DFT results

CrSnO4 in P213 by r2SCAN (remark: without LO-TO splitting) => highest zone-center phonon 914 cm⁻¹